When MnSnMoO6 (space group P42nm) is calculated with r²SCAN + SOC, the magnetic anisotropy constant K is 0.75 MJ/m³, the MAE is 0.23 meV per magnetic atom, the anisotropy field B_a is 3.2 T, the magnetic hardness parameter κ is 1.67, the upper limit of the energy product is 67 kJ/m³ and the spin magnetization μ₀M is 0.58 T.

We ran r²SCAN + SOC on FeAu5 (space group #12) and found that its magnetic anisotropy constant K is 0.45 MJ/m³ and its MAE is 0.28 meV per magnetic atom.

We ran r²SCAN + SOC on YMnCuGe2 (space group #119) and found that its magnetic anisotropy constant K is -0.29 MJ/m³, its MAE is -0.16 meV per magnetic atom and its spin magnetization μ₀M is 0.49 T.

When MnCo2CuN (space group P4/mmm) is calculated with r²SCAN + SOC, the magnetic anisotropy constant K is -2.01 MJ/m³, the MAE is -0.23 meV per magnetic atom and the spin magnetization μ₀M is 1.43 T.

When V4Mo3Fe (space group #123) is calculated with r²SCAN + SOC, the magnetic anisotropy constant K is -0.24 MJ/m³.

When YFe2GaC (space group #63) is calculated with r²SCAN + SOC, the magnetic anisotropy constant K is 0.45 MJ/m³ and the MAE is 0.10 meV per magnetic atom.

When V2CoPt6 (space group #69) is calculated with r²SCAN + SOC, the magnetic anisotropy constant K is 3.71 MJ/m³ and the MAE is 1.0 meV per magnetic atom.

We ran r²SCAN + SOC on B19 VPt and found that its magnetic anisotropy constant K is 2.56 MJ/m³ and its MAE is 0.46 meV per magnetic atom.